| Compound | Space group | Method | Result |
|---|---|---|---|
| triclinic Na2Ni3O5 | P-1, No. 2 | r²SCAN+U | cell volume 586.8 Å³; number of atoms in the cell 60; volume per atom 9.780 Å³ |
| tetragonal potassium arsenate monobasic | - | DFT (r2SCAN) | cell volume 409.0 Å³; number of atoms in the cell 32 |
| orthorhombic Cd4SnS5 | Imm2, No. 44 | DFT (r2SCAN) | cell volume 536.9 Å³; number of formula units Z 2 |
| tetragonal Ag5PO4 | I-42m, No. 121 | r²SCAN+rVV10 | cell volume 280.0 Å³; number of atoms in the cell 20 |
| cubic FeIr7 | Fm-3m, No. 225 | DFT (r2SCAN) | cell volume 449.0 Å³; number of atoms in the cell 32 |
| L12 Ni3Sn | - | CHGNet 0.3.0 (machine-learned potential) | cell volume (Z = 1) 51.85 Å³ |
| hexagonal rhenium ditelluride (ReTe2) | P63/mmc, No. 194 | vdW-DF-cx | cell volume (6 atoms) 154.6 Å³ |
| monoclinic Sn6SSe3Te2 | C2/m, No. 12 | PET-OMat-S (machine-learned potential) | cell volume 695.4 Å³; number of atoms in the cell 24 |
| NaLi2Sb | Fm-3m | hybrid DFT (HSE06) | cell volume (Z = 4) 313.0 Å³; volume per atom 19.56 Å³ |
| Ir2Pt2Cu3 | C2/m | DFT (PBEsol) | cell volume 187.2 Å³; number of formula units Z 2; volume per atom 13.37 Å³ |
| hexagonal ScMg3TiSb4 | P63/mmc, No. 194 | r²SCAN+rVV10 | cell volume (Z = 2) 427.0 Å³ |
| orthorhombic Sc5Ga2O2 | Imma, No. 74 | DFT (r2SCAN) | cell volume (Z = 4) 636.1 Å³ |